Simulation summary

crystal, symmetry, system, method, remark, result
VWMn2Si8, Pmmm, -, DFT-r2SCAN, -, volume 12 Å3/atom
K2UI2Cl4, #12, -, r²SCAN+U, -, magnetization M 0.2 Bohr magnetons per atom
NiSn, #191, -, DFT-r2SCAN, -, G 51.1 GPa; modulus of elasticity 135 GPa; Poisson ratio 0.32; theoretical density 8.64 g cm⁻³; inverse volume compressibility 125 GPa; universal anisotropy 0.22
Sr2Zn3Ga4Ge, P-4m2, -, DFT-r2SCAN, -, avg. Bader charge (Sr) 1.37 e; avg. Bader charge (Zn) -0.28 e; avg. Bader charge (Ga) -0.33 e; avg. Bader charge (Ge) -0.57 e
CoPd8, #139, -, DFT-r2SCAN, "metallic, and in good metals electrons carry most of the heat", electronic thermal conductivity at 300 K from the Wiedemann–Franz law (PBEsol) 130 W/m-K; ratio of bulk modulus to shear modulus 2.81; longitudinal sound velocity 4.84 km/s; shear wave velocity 2.38 km/s; average sound velocity 2.67 km/s; Debye temp. 325 K; κ_min 0.89 W/m-K
K3Pb2CeSe6, #12, -, r²SCAN+rVV10, -, unscreened Drude plasma energy 1.59 eV; smallest principal Drude plasma energy ħω_p 0.16 eV; lowest plasmon frequency 0.64 eV; energy width of the transparent range above the plasmon 0.00 eV; solar absorptance of an opaque sample 77 %; luminous transmittance of a 10 nm thick film 77 %
La2Ir5P2, #123, -, DFT-r2SCAN, -, ε_1 at 633 nm -1.1; Im(ε) at 633 nm 25
Mg2SnTa2O8, #15, -, DFT-r2SCAN, -, avg. Bader charge (Mg) 1.76 e; avg. Bader charge (Sn) 1.58 e; avg. Bader charge (Ta) 2.96 e; avg. Bader charge (O) -1.38 e
RbAsPo2, #166, -, DFT-HSE06, -, theoretical lowest direct bandgap 0.57 eV; theoretical band gap including spin-orbit coupling 0.07 eV; theoretical min. direct gap (incl. SOC) 0.07 eV
β-InSe, -, uniaxial strain ∥ [1-100]: +2%, optB88-vdW, -, energy difference ΔE with respect to the unstrained lattice 1.925 meV/atom; stress along the uniaxial loading direction (positive for tension) 0.984 GPa
YCuSe2, P3m1, -, DFT-HSE06, -, theoretical energy gap 2.0 eV
ordered Mg0.5Cd0.5Se, #115, -, r²SCANh, -, magnetization M 0.0 Bohr magnetons per atom
Cmce Bi2TeO6(110) on P63mc BeO(10-10), -, -, r²SCAN+rVV10 with HSE06 band edges, -, hole barrier from Bi2TeO6 into BeO 0.96 eV; electron barrier from BeO into Bi2TeO6 -5.67 eV
LaPdAgSn2, #129, -, BLYP, -, theoretical energy gap 0.0 eV
Sr2Bi2O5, #11, point defect H(i), r²SCAN with HSE06 band edges, -, number of unpaired spins in charge state +1 0.00; number of unpaired spins in charge state 0 1; number of unpaired spins in charge state -1 0.00
Ca3Ag8Zn3, #71, -, DFT-r2SCAN, -, reflectance at 450 nm 75 %; reflectance at 550 nm 79 %; reflectance at 633 nm 81 %; reflectance at 650 nm 82 %
Al2Ge2O7, P21/c, -, r²SCAN shifted to the HSE06 gap, -, n_∞ 1.69; ion-clamped dielectric constant 2.86; real refractive index (589 nm) 1.71; birefringence in the long-wavelength limit 0.030; birefringence value (Δn) at λ = 589 nm 0.031; Abbe no. 61
"Si1−xSnx (x = 0.125)/Ge interface, pseudomorphic on Si0.5Ge0.5(110)", -, -, HSE06 + spin-orbit coupling, -, electron barrier from Si0.875Sn0.125 into Ge 0.326 eV; hole barrier from Si0.875Sn0.125 into Ge -0.549 eV; theoretical bandgap of Si0.875Sn0.125 0.771 eV; theoretical bandgap of Ge 0.548 eV
MgRh6Pd, C2/m, -, PET-OMat-S (machine-learned potential), -, VRH shear modulus G 102.3 GPa; Hill Young's modulus E_H 261.8 GPa; VRH Poisson's ratio 0.280; longitudinal acoustic velocity (polycrystalline average) 5.573 km/s; transverse wave speed c_T in a polycrystalline solid 3.080 km/s; Debye temperature from elastic wave velocities 419.9 K
Ti3Pd5In, P4/nmm, -, DFT-r2SCAN, -, volume 16 Å3/atom
BaCd2AsP, #156, -, r²SCAN+rVV10, -, splitting of the top two valence bands 0.00 eV
Ga40O60 glass, -, point defect N(i), DFT-HSE06, this method missed its lab check; a learned potential made the glass, "standard deviation over sites of the vertical charge transition level above the VBM, charge 0 to +1 0.32 eV; standard deviation over sites of the vertical charge transition level above the VBM, charge -1 to 0 0.69 eV; standard deviation over sites of the vertical charge transition level above the VBM, charge -3 to -2 0.47 eV"
LaIrO3, Pnma, at 600 K, DFT-r2SCAN, -, median mean free path Λ of thermal energy carriers 10 nm; median heat-carrier speed 2.4 km/s; median relaxation time of heat-carrying phonons 3.7 ps
BaTl2S4, #66, -, DFT-r2SCAN, -, volume 29 Å3/atom